Computed values

Task: estimate the hybrid DFT (HSE06) result for orthorhombic Mg₂N₄SbSc (Pmn2₁).
Answer: computed energy gap 3.6 eV

Q: What does DFT (r2SCAN) give for hexagonal Al₃Mg (P6₃/mmc)?
A: The plasma energy is 8.66 eV, the Fermi velocity v_F (rms) is 11.6 ×10⁵ m/s, the resistivity–mean free path product (ρλ) is 7.97 ×10⁻¹⁶ Ω m², the lowest free-carrier plasma energy is 8.37 eV, the Drude plasma energy (maximum over directions) is 9.20 eV and the ρ × λ (best axis) is 7.03 ×10⁻¹⁶ Ω m².